Simulation summary

Calculations on K$_{2}$CoF$_{2}$Br$_{2}$ [No. 12] with HISS yield a lowest optical phonon at the zone centre (negative if imaginary) of 65.99 cm⁻¹.

With PET-OMAD-S (machine-learned potential), we obtain for GaIn$_{3}$N$_{3}$As [No. 156] a lowest optical phonon at the zone centre (negative if imaginary) of 34.58 cm⁻¹.